DFT-r2SCAN predicts that Sr$_2$SnS$_3$F$_2$ (Pnma) has a formation energy per atom of -2.44 eV atom⁻¹.
DFT-r2SCAN gives Bi$_{25}$O$_{35}$(AsO$_4$) (P1) a formation energy per atom of -1.26 eV atom⁻¹.
DFT-r2SCAN gives CsGaPH (P3m1) a formation energy per atom of -0.45 eV atom⁻¹.
DFT-r2SCAN gives CaCe(BO$_3$)$_2$ (R-3) a formation energy per atom of -3.11 eV atom⁻¹.
DFT-r2SCAN gives Cd2MnS3 (P63mc) (remark: not the ground state) a formation energy per atom of -0.91 eV atom⁻¹.
DFT-r2SCAN predicts that the neodymium promethium samarium nitride NdPm$_2$SmN$_4$ (P2/m) has a formation energy per atom of -1.67 eV atom⁻¹.
DFT-HSE06 predicts that HgMg2ZnSeTe3 (Amm2) has a formation energy per atom of -0.77 eV atom⁻¹.
HSEsol predicts that beta-lead(II) oxide (Pbcm) has a formation energy per atom of -1.06 eV atom⁻¹. Experiment gives it a formation enthalpy of -217.8 kJ/mol, or -1.129 eV/atom (298.15 K, yellow form).
RPA@r²SCAN predicts that the Zr-Pd-Mg compound ZrPd$_2$Mg (Fm-3m) has a formation energy per atom of -0.70 eV atom⁻¹.
SevenNet-l3i5 (machine-learned potential) predicts that the yttrium indium carbide Y$_2$InC (P6$_3$/mmc) has a formation energy per atom of -0.51 eV atom⁻¹.
DFT-r2SCAN predicts that Ca2(Cl2)(SO4)2 (C2/m) has a formation energy per atom of -1.99 eV atom⁻¹.
DFT-r2SCAN gives Na3Cr3SnSe8 (R-3m) a formation energy per atom of -0.98 eV atom⁻¹.
DFT-r2SCAN predicts that the La-Pd-Ag compound La$_4$PdAg$_3$ (Pmm2) has a formation energy per atom of -0.40 eV atom⁻¹.
DFT-r2SCAN gives the W-Mo compound W$_2$Mo (C2/m) a formation energy per atom of 0.01 eV atom⁻¹.
r²SCAN+U+rVV10 predicts that Ti$_3$TeI$_4$Br$_3$ (P3m1) has a formation energy per atom of -1.07 eV atom⁻¹.
DFT-r2SCAN predicts that scheelite-type SrMoO4 (I41/a) has a formation energy per atom of -2.81 eV atom⁻¹. In experiments on it, the formation enthalpy is -370 kcal/mol (298 K).